Computed values

| Formula | Space group | Functional | Remark | Result |
|---|---|---|---|---|
| RhPdB | Fdd2 | r2SCAN+rVV10 | - | cell volume 574.6 Å³; number of atoms in the cell 48; volume per atom 11.97 Å³ |
| LaH₂Cl | R-3m | r2SCAN+D3(BJ) | - | cell volume (hexagonal axes) 414.7 Å³; number of formula units Z 6 |
| ScTiAl₆ | Fm-3m | r2SCAN meta-GGA | - | cell volume (32 atoms) 519.7 Å³ |
| Zr₃Si₄SbSe | Amm2 | r2SCAN meta-GGA | - | cell volume 667.1 Å³; number of atoms in the cell 36; volume per atom 18.53 Å³ |
| polonium | R-3m | r2SCAN meta-GGA | doubtful | cell volume (hexagonal axes, 3 atoms) 111.2 Å³ |
| tantalum(V) oxide | Pmmn | r2SCAN meta-GGA | - | cell volume 194.2 Å³; number of atoms in the cell 14 |
| La₃RhIn₃Si₂ | P-62m | r2SCAN meta-GGA | - | cell volume 217.6 Å³; number of formula units Z 1 |
| SnHfO3 | R-3 | DFT-LDA | - | cell volume (hexagonal axes, Z = 6) 473.9 Å³ |
| Li₆Mn₁₅O₃₂ | C2/m | r2SCAN+U | - | cell volume (106 atoms) 1083 Å³ |
| Mg₃HfPd₄ | P4/mmm | HSEsol | - | cell volume (8 atoms) 130.0 Å³ |
| thorium ditelluride | Pnma | r2SCAN meta-GGA | - | cell volume (12 atoms) 384.3 Å³ |
| RhIrGa2 | P4/mmm | r2SCAN meta-GGA | - | cell volume 54.80 Å³; number of formula units Z 1; volume per atom 13.70 Å³ |
| MgGa2Se4 | P-42m | SCAN+rVV10 | - | cell volume (7 atoms) 174.8 Å³ |
| YRuO₄(O₂)Cl | P2/m | r2SCAN+rVV10 | - | cell volume 307.1 Å³; number of atoms in the cell 18 |
| AgPd₄Sn | F-43m | PET-OMat-S (machine-learned potential) | - | cell volume (Z = 4) 424.4 Å³ |
| Sr₂ZrPbO₆ | P4/mmm | SevenNet-l3i5 (machine-learned potential) | - | cell volume 152.4 Å³; number of atoms in the cell 10 |
| Ta₂Ti₃Nb₄ | Fmmm | r2SCAN meta-GGA | - | cell volume 637.4 Å³; number of atoms in the cell 36 |
| Na₂VBr₂Cl₂ | Cmmm | r2SCAN+U | - | cell volume 356.2 Å³; number of atoms in the cell 14 |
| LiCdBeGaO₄ | Pc | r2SCAN meta-GGA | - | cell volume (16 atoms) 171.2 Å³ |
| Mg3RhAg2 | P4/mmm | r2SCAN meta-GGA | - | cell volume (6 atoms) 101.4 Å³ |
| La₂Ni₄AlGe₃ | P-4m2 | r2SCAN meta-GGA | - | cell volume 171.1 Å³; number of formula units Z 1 |
| LaScMn₂O₆ | P-3m1 | GGA-PBEsol | - | cell volume (Z = 1) 124.4 Å³ |
| La3Sn2Si | Cmcm | r2SCAN meta-GGA | - | cell volume (Z = 4) 724.6 Å³ |
| Li₃Cr₂O₅ | C2/m | r2SCAN+U | - | cell volume (Z = 4) 341.6 Å³; volume per atom 8.540 Å³ |